MN15 predicts that InAl3P3As [Pmm2] (at 1.5 GPa) has a theoretical Eg of 3.2 eV.
DFT-PBEsol gives F₆FeNb [Fm3̄m, cubic] (+1% (001) biaxial strain, out-of-plane dimension fixed) a near-Fermi-level density of states (DOS, window half-width ≈ 0.2 eV) of 0.625 states/eV per atom, a spin polarization P close to the Fermi level of -100 %, a largest on-site spin moment of 3.446 μ_B, an energy difference ΔE with respect to the unstrained lattice of 2.164 meV atom⁻¹ and an average of the two in-plane principal stresses (tension taken as positive) of 1.983 GPa.
HSEsol gives MgO₁₀P₂V₂ [C2/m, monoclinic] (remark: doubtful) a theoretical largest gap near EF of 3.551 eV.
MACE-MPA-0 (machine-learned potential) gives AgAuBr₂CuI₂ [C2, monoclinic] ((1+1) SL) a maximum zone-centre phonon frequency ω_max of the modelled cell of 159.6 cm⁻¹.
rVV10 gives silver metaborate (AgBO₂) [C2/c, monoclinic] a lowest q = 0 optical phonon frequency ν_opt (minus sign if imaginary) of 92.73 cm⁻¹.
DFT (r2SCAN) predicts that Heusler GeMnPd₂ [Fm3̄m, cubic] has a ⟨q_Bader⟩(Pd) of -0.55 e, a ⟨q_Bader⟩(Mn) of 0.93 e and a ⟨q_Bader⟩(Ge) of 0.16 e.
HSE06+BSE predicts that C₂KO₂ [C2/m, monoclinic] has a binding energy of the lowest zero-momentum exciton of 3.100 eV.
HSE06 + SOC gives p-type conduction in AgGaO₈S₂ [C2/m, monoclinic] (remark: The holes are so heavy that they may hop rather than move in bands, which the calculation assumes) a largest ratio of power factor to scattering time at 300 K of 14 ×10¹⁰ W/(m K² s), a largest ratio of power factor to scattering time at 600 K of 14 ×10¹⁰ W/(m K² s) and a largest ratio of power factor to scattering time at 900 K of 13 ×10¹⁰ W/(m K² s).
DFT (r2SCAN) gives Au₂CdO₄ [I4₁/a, tetragonal] an energy above the convex hull of 0.0 meV atom⁻¹, an atomization energy per atom of 3.34 eV atom⁻¹, a D_calc of 10.64 g/cm3 and a formation energy E_f calculated with spin–orbit coupling (SOC) of -0.611 eV atom⁻¹.
DFT (r2SCAN) predicts that L12 Mg3In [Pm-3m] has an Im ε_inter at ħω = 0.5 eV of 52, an Im ε_inter at ħω = 0.75 eV of 21, an Im ε_inter at ħω = 1 eV of 50, an Im ε_inter at ħω = 1.25 eV of 66, an Im ε_inter at ħω = 1.5 eV of 31 and an Im ε_inter at ħω = 2 eV of 14.
HSE06 + SOC predicts that n-type carriers in CuNb₃O₈ [P2₁/c, monoclinic] has a 300 K Seebeck coefficient when doped to 1e+18 carriers per cubic centimeter of -677 μV K⁻¹, a 300 K Seebeck coefficient when doped to 1e+19 carriers per cubic centimeter of -479 μV K⁻¹, a 300 K Seebeck coefficient when doped to 1e+20 carriers per cubic centimeter of -284 μV K⁻¹ and a 300 K Seebeck coefficient when doped to 1e+21 carriers per cubic centimeter of -115 μV K⁻¹.
r²SCAN+rVV10 predicts that the (110) surface of Ag2MgGeTe4 [I-42m] (ending in Te over 2 Ag and, on the other side, ending in MgGeTe2 over Te) has a surface energy averaged over both terminations of 0.48 J m-2 and an average isotropic surface stress (positive = tensile) of 0.8 N/m.
DFT (r2SCAN) predicts that IrPdZr₃ [Cmcm, orthorhombic] has a ΔHf of -0.7 eV atom⁻¹.
r²SCAN+U predicts that La2FeCrO6 [P21/c] (at 300 K) has a grain-interior phonon thermal conductivity parallel to a at 100 nm grain size of 3.2 W/(m K), a lattice thermal conductivity along the b axis within a single 100 nm grain of 2.9 W/(m K) and a lattice thermal conductivity along the c axis within a single 100 nm grain of 3.0 W/(m K).
DFT (r2SCAN) predicts that Hf2NbIr [P4/mmm] has an Im ε_inter at ħω = 0.5 eV of 87, an Im ε_inter at ħω = 0.75 eV of 58, an Im ε_inter at ħω = 1 eV of 48, an Im ε_inter at ħω = 1.25 eV of 39, an Im ε_inter at ħω = 1.5 eV of 27 and an Im ε_inter at ħω = 2 eV of 16.
r²SCAN+rVV10 gives CsGeS₃Y [P2₁/m, monoclinic] a ΔHf of -1.6 eV atom⁻¹.